Simulation summary

Mg2InPN4 (space group Pc) by the Bethe-Salpeter equation for an X-ray absorption spectrum (on r²SCAN's bands) (remark: at one of N's 4 sites) -> σ_abs at the first N K-edge XAS peak (BSE) 1.15 Mb